Calculated properties

Q: What does MACE-MPA-0 (machine-learned potential) give for ZrSn₂O₆ [P3̄1m]?
A: The polycrystalline shear modulus in the Voigt-Reuss-Hill approximation is 88.86 GPa, the Young's modulus (Voigt–Reuss–Hill average) is 228.7 GPa, the C11 is 300.4 GPa, the C12 is 132.5 GPa, the C13 is 135.6 GPa and the C33 is 221.1 GPa.